Calculated properties

Crystal & Symmetry & Case & Method & Remark & Result \\
\hline
hexagonal potassium lutetium oxide KLuO$_2$ & P6$_3$/mmc, no. 194 & +2.25% shear deformation between [1$\bar{1}$00] and [11$\bar{2}$0] & HSE06 & without LO-TO splitting & highest phonon wavenumber at q = 0 (without LO–TO splitting) 509 cm^-1 \\
cubic nickel rhodium silicide NiRh$_3$Si$_8$ & Pm$\bar{3}$m, no. 221 & - & r2SCAN, from the optical spectrum & - & Drude plasma frequency 4.27 eV \\
tetragonal LaCoSn$_5$ intermetallic & P4/mmm, no. 123 & - & PBEsol & - & elastic stiffness c33 127.7 GPa; elastic stiffness c44 23.19 GPa; polycrystalline Poisson's ratio ν (Hill average) 0.319; isotropic aggregate V$_P$ 3.796 km s⁻¹; isotropic aggregate V$_S$ 1.959 km s⁻¹; θ$_D$ from elastic constants 228.8 K \\
Ag2I6O18Ti & #148 & at 300 K & r2SCAN & - & phonon frequency at 50% of cumulative κ$_{lat}$ (grain size 100 nm) 46 cm^-1; phonon frequency at 90% of cumulative κ$_{lat}$ (grain size 100 nm) 342 cm^-1 \\
Mo2Fe21B6 & Fm-3m & - & r2SCAN & - & plasma energy 2.43 eV; RMS Fermi velocity 2.50 ×10⁵ m/s; ρ$_0$ × λ 24.1 ×10⁻¹⁶ Ω m²; transport spin polarization P$_t$ 63 % \\
orthorhombic YScIr$_2$Ga$_4$ intermetallic & Amm2, no. 38 & - & r2SCAN & metallic, and in good metals electrons carry most of the heat & ratio of bulk modulus to shear modulus 3.09; longitudinal wave speed c$_L$ 4.25 km s⁻¹; transverse sound velocity 2.02 km s⁻¹; average sound speed v$_{avg}$ 2.27 km s⁻¹; Debye temperature (Θ$_D$) 261 K; minimum lattice thermal conductivity 0.69 W/(m K) \\
α-Ti$_3$C$_2$Si & - & +3% biaxial strain in (10$\bar{1}$0), no Poisson relaxation & HSEsol & - & DOS near E$_F$ (about ±0.4 eV) 0.257 states/eV per atom; elastic strain energy 32.04 meV atom⁻¹; mean in-plane stress σ$_∥$ (positive = tensile) 13.76 GPa \\
cubic gold tin antimonide AuSnSb & P2$_1$3, no. 198 & - & r2SCAN & without LO-TO splitting & highest phonon wavenumber at q = 0 (without LO–TO splitting) 161 cm^-1 \\